trigonal SbSeBr (space group P3m1, No. 156) by LDA -> volume of the conventional unit cell (3 atoms) 84.22 Å³
tetragonal InSc2Y3N6 (space group P4/mmm, No. 123) by r2SCAN+SOC -> volume of the conventional unit cell (12 atoms) 160.0 Å³, volume per atom 13.33 Å³
trigonal Zn3SSeTe (space group P3m1, No. 156) by GGA-PBE -> volume of the conventional unit cell 145.9 Å³, number of formula units Z 1
orthorhombic Ga2S3 (space group Imm2, No. 44) by LDA -> volume of the conventional unit cell 203.2 Å³, number of atoms in the cell 10
Na2AgI4 (space group C2/m) by r²SCAN -> volume of the conventional unit cell (Z = 4) 958.7 Å³
orthorhombic ZrSrO3 (space group Pnma, No. 62) by PET-OMat-S+D3(BJ) (machine-learned potential) -> volume of the conventional unit cell (20 atoms) 277.8 Å³
BaSrMgAs2 (space group Cmc21) by r2SCAN+rVV10 -> volume of the conventional unit cell 605.8 Å³, number of atoms in the cell 20
orthorhombic RuReW (space group Cmcm, No. 63) by r²SCAN -> volume of the conventional unit cell 709.4 Å³, number of atoms in the cell 48
orthorhombic Hg4Se3S (space group Amm2, No. 38) by Stillinger-Weber (force field) -> volume of the conventional unit cell 470.5 Å³, number of formula units Z 2
trigonal Sn4S2Se5Te (space group P3m1, No. 156) by r2SCAN+D3(BJ) -> volume of the conventional unit cell (12 atoms) 314.1 Å³
AgCuIn2Se4 (space group I-4) by AM05 -> volume of the conventional unit cell (16 atoms) 425.4 Å³, volume per atom 26.59 Å³
CdZn5Se4Te2 (space group P31m) by GGA-PBEsol -> volume of the conventional unit cell (Z = 1) 301.3 Å³
PtSiO4 (space group Pnc2) by r²SCAN -> volume of the conventional unit cell (Z = 2) 109.9 Å³
LiNbS3 (space group R3c) by MS-B86bl -> volume of the conventional unit cell (hexagonal axes, 30 atoms) 599.7 Å³, volume per atom 19.99 Å³
rhombohedral AuScTe2 (space group R-3m, No. 166) by r²SCAN -> volume of the conventional unit cell (hexagonal axes) 393.1 Å³, number of atoms in the cell 12
tetragonal ordered Zr0.5Ti0.5N (space group P4/mmm, No. 123) by r²SCAN -> volume of the conventional unit cell 43.82 Å³, number of atoms in the cell 4
orthorhombic NiVB3 (space group Cmcm, No. 63) by r²SCAN -> volume of the conventional unit cell (20 atoms) 156.6 Å³
monoclinic WZrBaN4 (space group P2_1/m, No. 11) by r2SCAN+SOC -> volume of the conventional unit cell (Z = 2) 238.7 Å³
orthorhombic MnNi6O8 (space group Cmmm, No. 65) by r2SCAN+U -> volume of the conventional unit cell (30 atoms) 289.2 Å³, volume per atom 9.640 Å³
monoclinic ordered Ge0.375Si0.625 (space group Cm, No. 8) by Tersoff (force field) -> volume of the conventional unit cell (16 atoms) 335.2 Å³
orthorhombic PbCa (space group Cmcm, No. 63) by r²SCAN -> volume of the conventional unit cell 254.3 Å³, number of formula units Z 4
orthorhombic CCl2F2 (space group Fdd2, No. 43) by r2SCAN+D3(BJ) -> volume of the conventional unit cell 752.8 Å³, number of formula units Z 8, volume per atom 18.82 Å³
HoCo3Cu2 (space group P6/mmm) by GGA-PBEsol -> volume of the conventional unit cell 80.45 Å³, number of formula units Z 1
cubic PbPd2Sc (space group Fm-3m, No. 225) by r²SCAN -> volume of the conventional unit cell (Z = 4) 292.5 Å³